Simulation summary

We ran GGA-PBEsol on TaAg5Pt3 (Imm2) and found that its unit cell volume is 289.7 Å³ and its number of atoms in the cell is 18.

We ran r²SCAN on MgZr₂ (I4/mmm) and found that its cell volume is 139.6 Å³ and its number of atoms in the cell is 6.

We ran PET-OMATPES (a learned potential that was trained on r2SCAN), at its own relaxed structure and not DFT's on Ge₃Zr₅ (P6₃/mcm) and found that its unit cell volume (Z = 2) is 317.0 Å³.

We ran GGA-PBEsol on Ge₂Ni₂PtRu (P4mm) and found that its conventional cell volume is 78.52 Å³, its number of atoms in the cell is 6 and its volume per atom is 13.09 Å³.

We ran r2SCAN+rVV10 on AgLi₅Mo₂Se₄Te₃ (P312) and found that its unit cell volume (Z = 2) is 631.2 Å³.

When BaSrPd2Si2Ge4 (Amm2) is calculated with WC, the volume of the conventional unit cell (20 atoms) is 402.9 Å³.

When Al₃AsPSb (Cm) is calculated with GGA-PBEsol, the unit cell volume is 287.5 Å³, the number of atoms in the cell is 12 and the volume per atom is 23.96 Å³.

When GaIn₄Mg₃ (I4/mmm) is calculated with r²SCAN, the unit cell volume is 360.6 Å³, the number of formula units Z is 2 and the volume per atom is 22.54 Å³.

When Li6Be3SiGe2 (Imm2) is calculated with r²SCAN, the cell volume V is 292.6 Å³ and the number of atoms in the cell is 24.

We ran r2SCAN+U+rVV10 on NiO₅Pd₂ (P-3) and found that its conventional cell volume (Z = 6) is 493.0 Å³.

When Ag₂I₈Te (C2/m) is calculated with r2SCAN+rVV10, the conventional cell volume is 901.8 Å³, the number of formula units Z is 2 and the volume per atom is 40.99 Å³.

When B₂O₁₀Pb₄S (P2₁/c) is calculated with BLYP (remark: it relaxed far from the starting structure), the conventional cell volume (68 atoms) is 1117 Å³.

We ran rVV10 on GaGe₂SbSe₄Te (P3m1) and found that its unit cell volume is 232.9 Å³ and its number of atoms in the cell is 9.

When ZrScRu2Co4C2 (I4/mmm) is calculated with r2SCAN+rVV10, the conventional cell volume is 236.9 Å³ and the number of atoms in the cell is 20.

When 4Hb-S₂Ta is calculated with optB86b-vdW, the volume of the unit cell is 227.9 Å³ and the number of atoms in the cell is 12.

We ran r2SCAN+rVV10 on melonite (NiTe₂) and found that its unit cell volume (3 atoms) is 67.86 Å³ and its volume per atom is 22.62 Å³.

We ran r²SCAN on Ti4MoFe3 (P4/mmm) and found that its unit-cell volume is 107.8 Å³ and its number of atoms in the cell is 8.

When SnPbSeTe (P4/mmm) is calculated with GGA-PBE, the unit cell volume (4 atoms) is 127.4 Å³.

We ran r2SCANh on LaZn3As3 (Pnma) and found that its volume of the conventional unit cell is 597.8 Å³ and its number of atoms in the cell is 28.

We ran GGA-PBEsol on Ag (Fm-3m) and found that its volume of the unit cell is 66.57 Å³ and its number of atoms in the cell is 4.

We ran r²SCAN on Ag₃Ca₂Zn₂ (C2/m) and found that its unit cell volume is 293.7 Å³ and its number of formula units Z is 2.

We ran SCAN+rVV10 on B1 PbS and found that its unit-cell volume (Z = 4) is 208.7 Å³ and its volume per atom is 26.08 Å³.

When AuBa₆Hf₂O₁₈ScTi₂ (I4/mmm) is calculated with r²SCAN, the volume of the conventional unit cell is 820.2 Å³ and the number of atoms in the cell is 60.

We ran HSE on Ga₂LaPdZn (F222) and found that its unit cell volume is 396.7 Å³ and its number of atoms in the cell is 20.

When TaW2MoS8 (P3m1) is calculated with optB88-vdW, the volume of the unit cell (12 atoms) is 225.5 Å³.

When Al₂InN₆Sc₃ (P3m1) is calculated with LDA, the conventional cell volume is 154.8 Å³ and the number of formula units Z is 1.

When GaIn3N4 (Pmn21) is calculated with GGA-PBEsol, the volume of the conventional unit cell (16 atoms) is 229.4 Å³.

We ran PBEsol+D3(BJ) on AgAlCu₂S₄ (I-42m) and found that its volume of the unit cell (Z = 2) is 290.7 Å³.

When LiNbO3-type GeO₃Zn is calculated with GGA-PBE, the unit cell volume (hexagonal axes, 30 atoms) is 297.7 Å³.

We ran MACE-MPA-0 (machine-learned potential) on HfO₆Pb₂Zr (Imm2) and found that its unit-cell volume is 320.0 Å³ and its number of atoms in the cell is 20.

When KAlH2 (Cmcm) is calculated with r²SCAN, the volume of the unit cell is 308.8 Å³, the number of formula units Z is 4 and the volume per atom is 19.30 Å³.

When Li₂O₂Zn (I-42d) is calculated with r²SCAN, the cell volume V (20 atoms) is 205.2 Å³.